DFT results

compound & symmetry & functional & result \\
\hline
Al4CuAs3TeSe & Imm2, no. 44 & r²SCAN & conventional cell volume 469.4 Å³; number of atoms in the cell 20 \\
LuNaO2 & C2/c, no. 15 & r²SCAN & conventional cell volume 617.3 Å³; number of formula units Z 12 \\